| formula | space group | case | method | remark | result |
|---|---|---|---|---|---|
| KGdHgS3 | Cmcm | - | r²SCAN+rVV10 | - | magnetic moment per atom 0.00 Bohr magnetons per atom |
| HfMoN2 | Pnma | (101) surface plane | r2SCAN | - | E_vac − E_F 3.70 eV |
| alpha-GeSe | - | - | r²SCAN+rVV10 and r²SCAN | - | Fröhlich coupling constant α for electrons 0.405; E_b (electron polaron) 10 meV; electron effective mass including polaronic renormalisation 0.29 m0; dimensionless Fröhlich hole–phonon coupling constant 0.688; polaron binding energy for holes 18 meV; polaronic hole mass 1.3 m0 |
| La3GaO | P4/mmm | - | r2SCAN | - | real dielectric function ε_1(633 nm) -9.8; imaginary dielectric function ε_2(633 nm) 20 |
| Mn3PdPt4 | Cmmm | - | r2SCAN | - | average Mn Bader charge 1.01 e; average Pd Bader charge -0.16 e; average Pt Bader charge -0.71 e |
| beta-Ga2O3 | - | V_Ga–In_Ga center | HSE06 | In_Ga–v_Ga(+1) can rearrange into a lower defect; In_Ga–v_Ga can rearrange into a lower defect; the host may rearrange around In_Ga–v_Ga(+1); shallow levels aren't counted | maximum stable defect charge q 1 e |
| FePSe | P2_1/c | (010) surface plane, top layer PSe, then Fe | r2SCAN | - | E_vac − E_F 4.71 eV |
| Cs3TlTh2Te6 | C2/m | - | r²SCAN+rVV10 | - | computed VBM–CBM gap 1.10 eV |
| HfTiNbGa | Cmm2 | - | r2SCAN | - | volume per atom 17.9 Å³ per atom |
| Hg2CdSe3 | Cc | - | r²SCAN + SOC | The undoped crystal's own electrons and holes change the coefficient by 10 μV/K or more up to 10¹⁹ per cm³ at 300 K, up to 10²⁰ at 600 K and up to 10²⁰ at 900 K, and the second set's often at heavier doping and lower temperature too. Those values, of which some even have their sign reversed, hang on the gap, and on giving electrons and holes the same relaxation time. r2SCAN can close a real gap | Seebeck coefficient along the maximum-conductivity direction at zero doping and T = 300 K -68 μV K⁻¹; Seebeck coefficient along the maximum-conductivity direction at zero doping and T = 600 K -63 μV K⁻¹; Seebeck coefficient along the maximum-conductivity direction at zero doping and T = 900 K -57 μV K⁻¹; Seebeck coefficient α without doping (second most conductive axis, T = 300 K) -70 μV K⁻¹; Seebeck coefficient α without doping (second most conductive axis, T = 600 K) -64 μV K⁻¹; Seebeck coefficient α without doping (second most conductive axis, T = 900 K) -57 μV K⁻¹ |
| B19 VPt | - | T = 300 K | r2SCAN | - | median free path ℓ of the phonons that carry heat 39 nm; median heat-carrier speed 2.5 km/s; median lifetime of the phonons responsible for heat conduction 16 ps |
| TeAsI | P3m1 | - | r²SCAN+D3(BJ) | - | a 4.043 Å; unit cell dimension c 6.759 Å; crystal density 5.717 g/cm^3; avg. NN distance r_NN 2.877 Å |
| Sc2SnSe4 | C2/m | - | r²SCAN + SOC | - | valence-band spin splitting 0.00 meV; valence-band spin-splitting coefficient α 0.00 eV Å; spin-splitting energy ΔE (CB) 0.00 meV; conduction-band spin-splitting constant α 0.00 eV Å |
| Sc8Zr2MgZn | I4/mmm | - | MACE-MPA-0 (machine-learned potential) | - | bulk elastic modulus 50 GPa |
| InGeTe3 | R-3 | - | r²SCAN + SOC | The undoped crystal's own electrons and holes change the coefficient by 10 μV/K or more up to 10¹⁹ per cm³ at 900 K, and the second set's often at heavier doping and lower temperature too. Those values hang on the gap, and on giving electrons and holes the same relaxation time. r2SCAN usually makes a gap too narrow. HSE06 gives these bands a gap of 0.95 eV | S (undoped, 600 K) -124 μV K⁻¹; S (undoped, 900 K) -144 μV K⁻¹ |
| Nb3TeI7 | P6_3mc | - | r²SCAN+rVV10 | - | computed single-layer band gap 0.80 eV |
| ordered Mg0.2Cd0.8Te | I-4m2 | Li_Mg center | HSE06 | - | trap level E_t − E_v (+1/0) 0.07 eV; trap depth E_c − E_t (+1/0) 1.79 eV; trap level E_t − E_v (0/−1) 0.07 eV; trap depth E_c − E_t (0/−1) 1.79 eV |
| Ta2Ge | I4/mmm | - | HSE06 | without LO-TO splitting | maximum zone-center phonon frequency (no LO-TO splitting) 199 cm⁻¹ |
| Y2ScIn | Cmcm | - | r2SCAN | - | shear modulus 32 GPa; Young's modulus 80 GPa |
| MgRu2O6 | P321 | T = 600 K | r2SCAN | - | median free path ℓ of the phonons that carry heat 39 nm; median heat-carrier speed 4.3 km/s; median lifetime of the phonons responsible for heat conduction 8.8 ps |
| AgAuGa2O4 | P-6m2 | - | r2SCAN | - | energy above the hull (EAH) 4 meV per atom; atomisation energy per atom 4.29 eV/atom; crystal density 8.79 g/cm^3; formation enthalpy with spin-orbit coupling -1.375 eV/atom |
| ScTiSi | P4/nmm | - | PET-OMat-S (machine-learned potential) | - | bulk elastic modulus 97 GPa |
| fcc Co (111)/rhombohedral Ga2O3 (0001) | - | - | r²SCAN+rVV10 | - | d_min (film–substrate) 2.52 Å; interfacial dipole 0.10 eV |
| Tl (0001) on a MoB (112) (α-MoB type) substrate | - | - | r²SCAN+rVV10 | - | reversible work per unit area to separate the interface into two free surfaces 1.61 J m⁻²; W_adh (upper limit 2 × metal surface energy) 0.94 J m⁻²; equilibrium contact angle 0 °; interfacial separation 2.28 Å |
| CuZnGaSe3 | Cm | - | r2SCAN | - | elastic stiffness C11 124 GPa; elastic stiffness C12 36.3 GPa; elastic stiffness C13 43.5 GPa; elastic stiffness C22 114 GPa; elastic stiffness C23 51.2 GPa; elastic stiffness C33 109 GPa |
| MnCuGa | P-6m2 | - | PET-OMat-S (machine-learned potential) | - | lowest zone-center optical phonon frequency (negative if imaginary) 43.44 cm⁻¹ |
| Mg2Fe3P | R-3m | - | r2SCAN | - | iron 3d density of states at the Fermi energy per eV per iron atom 0.86; phosphorus 3p density of states at the Fermi energy per eV per phosphorus atom 0.18 |
| ordered RbIn0.5Ga0.5H2 | Amm2 | - | r2SCAN | - | lowest zone-center optical phonon frequency (negative if imaginary) 62.72 cm⁻¹ |
| LaTiNbO6 | C2 | - | r2SCAN | - | electron effective mass along a direction 2° from [001] 3.5 m0; conduction-band effective mass 2° off the bc-plane normal 8.1 m0; electron effective mass along [010] 8.8 m0 |
| AlAs$_3$In$_2$ | I-4m2 | Er at the In position, in the growth that favours it most | r²SCAN+rVV10 with HSE06 band edges | - | formation energy in the 0 charge state with the Fermi level at the valence band maximum 1.76 eV |
| Rh4Ni5 | I4/mmm | - | PBEsol | - | formation enthalpy 0.05 eV/atom |
| ZrNb2C2 | Immm | - | AM05 | - | volume per atom 13.9 Å³ per atom |